## Co$_2$Ni$_3$Pt$_3$Al$_4$ [Pm, no. 6], P = 15 GPa
PBEsol results
net spin moment: 0.1 μ_B/atom

## Sc$_3$InO [Cm, no. 8]
r2SCAN results
Sc 3d partial density of states at the Fermi level per eV per Sc atom: 0.72
In 5s partial density of states at the Fermi level per eV per In atom: 0.011
In 5p partial density of states at the Fermi level per eV per In atom: 0.15
O 2p partial density of states at the Fermi level per eV per O atom: 0.036